Simulation summary

formula; space group; system; functional; remark; result
Li2AlO4B; P2_1/c, no. 14; holes; HSE06 + spin-orbit coupling; The holes are so heavy that they may hop rather than move in bands, which the calculation assumes; "(S²σ/τ)_max at T = 300 K 13 ×10¹⁰ W/(m K² s); (S²σ/τ)_max at T = 600 K 11 ×10¹⁰ W/(m K² s); (S²σ/τ)_max at T = 900 K 9.5 ×10¹⁰ W/(m K² s)"
Zr2CuAu3Al2; P3m1; -; r2SCAN; -; "aluminum 3p occupation number per atom 2.7; barycentre of the filled part of the Al 3p band referenced to the Fermi energy -3.40 eV"
Ti2Sr5N6; C2/c, no. 15; niobium incorporated on the titanium sublattice (Nb_Ti); r²SCAN with HSE06 band edges; further charges may be stable; "E_ZPL (hole capture, initial charge 0) 1.87 eV; lattice reorganization energy λ (h⁺ capture, initial q = 0) 0.48 eV; average phonon energy ⟨ħω⟩ for hole trapping at a defect of charge 0 68 meV; S (Huang–Rhys, lower bound) for h⁺ capture at q = 0 7.2; PL band maximum ħω_max for radiative capture of a VBM hole in charge state 0 1.38 eV"
Ga2Ca3Si2; C2/m, no. 12; -; r2SCAN; -; "lightness (L*) 70; color coordinate a* 5; CIELAB yellow-blue coordinate b* -1; C* value in CIELAB color space 5"